When Co4Rh [I4/m] is calculated with DFT (r2SCAN), the cell volume V is 117.1 Å³ and the number of formula units Z is 2.